We ran DFT-r2SCAN on Zn2N (R-3m) and found that its unit-cell volume (hexagonal axes) is 256.7 Å³ and its number of atoms in the cell is 18.
When monoclinic Pd3Au2Al4 (C2/m) is calculated with DFT-r2SCAN, the volume of the conventional unit cell is 270.2 Å³ and the number of atoms in the cell is 18.
When tetragonal Pb2TiSnO6 (P4/mmm) is calculated with PET-OMat-S (machine-learned potential), the volume of the unit cell (Z = 1) is 133.0 Å³ and the volume per atom is 13.30 Å³.
When monoclinic Ti2Nb3N5 (C2/m) is calculated with DFT-r2SCAN, the conventional cell volume (Z = 2) is 204.9 Å³ and the volume per atom is 10.25 Å³.
When tetragonal HgZnSSe (P4/mmm) is calculated with DFT (LDA), the unit cell volume (4 atoms) is 76.30 Å³.
When BaPbF4 (P4/mmm) is calculated with DFT-r2SCAN, the conventional cell volume (Z = 1) is 111.1 Å³ and the volume per atom is 18.51 Å³.
We ran HSE12 on half-Heusler TmPtSb (remark: doubtful: the cells may be in different spin or electronic states, so their differences needn't come from the stated change) and found that its unit cell volume is 277.6 Å³, its number of formula units Z is 4 and its volume per atom is 23.13 Å³.
We ran PBE0 on tetragonal Cr8Hf7MoF48 (I4/mmm) and found that its conventional cell volume is 2225 Å³ and its number of formula units Z is 2.
We ran SevenNet-l3i5 (machine-learned potential) on CaZnOS (P63mc) and found that its volume of the conventional unit cell (8 atoms) is 142.0 Å³ and its volume per atom is 17.75 Å³.
We ran r2SCAN+U+rVV10 on CaCu2O3 (Cmmm) and found that its cell volume V is 140.5 Å³ and its number of atoms in the cell is 12.
When rhombohedral RbGdO2 (R-3m) is calculated with DFT-r2SCAN, the unit cell volume (hexagonal axes) is 212.5 Å³ and the number of formula units Z is 3.
We ran DFT-PBEsol on orthorhombic Li6SiTe (Pmmm) and found that its volume of the unit cell (8 atoms) is 196.8 Å³.